DFT results

With DFT (r2SCAN), we obtain for cubic cesium lithium molybdate an energy offset between the first and second valence bands of 0.00 eV.
With DFT (r2SCAN), we obtain for HoAgZrS4 (space group Imma) an energy offset between the first and second valence bands of 0.08 eV.
Calculations on Cs3La2YO6 (space group C2/m) with DFT (r2SCAN) yield an energy offset between the first and second valence bands of 0.02 eV.
With r²SCAN+rVV10, we obtain for CsSb2 (space group C2/m) an energy offset between the first and second valence bands of 0.72 eV.
Calculations on Tl2ZnCl4 (space group P21/m) with r²SCAN+rVV10 yield an energy offset between the first and second valence bands of 0.04 eV.
With DFT (r2SCAN), we obtain for Na4TbY3S8 (space group R-3m) an energy offset between the first and second valence bands of 0.00 eV.
Calculations on RbNa2VO4 (space group I-42m) with DFT (r2SCAN) yield an energy offset between the first and second valence bands of 0.00 eV.
Calculations on dibasic lead sulfate (Pb3O2(SO4)) (space group Cmcm) with r²SCAN+rVV10 yield an energy offset between the first and second valence bands of 0.00 eV.